DFT results

When ZrAg4 (I4/m) is calculated with DFT-r2SCAN, the absorptive part of the interband relative permittivity at 0.5 eV is 27, the absorptive part of the interband relative permittivity at 0.75 eV is 25, the absorptive part of the interband relative permittivity at 1 eV is 34, the absorptive part of the interband relative permittivity at 1.25 eV is 40, the absorptive part of the interband relative permittivity at 1.5 eV is 33 and the absorptive part of the interband relative permittivity at 2 eV is 19. We ran r2SCAN+rVV10 and r2SCAN on In₂Se₃ (Imm2, orthorhombic) and found that its strongest IR peak position is 173 cm⁻¹, its IR intensity of the most intense mode is 296 km/mol, its total integrated IR intensity is 881 km/mol and its wavenumber of the highest-lying longitudinal polar phonon is 255 cm⁻¹.